Within r2SCAN, TiCoNi2 (space group I4/mmm) is found to have an unscreened plasma energy of the conduction electrons of 4.14 eV, a lowest unscreened intraband plasma energy over electric-field directions of 3.97 eV, a lowest plasmon energy of 11.59 eV, a solar absorptivity of the opaque material of 42 %, a light transmittance τv of a 10 nm layer of 13 % and a spectral width of the indefinite-permittivity range of 0.00 eV.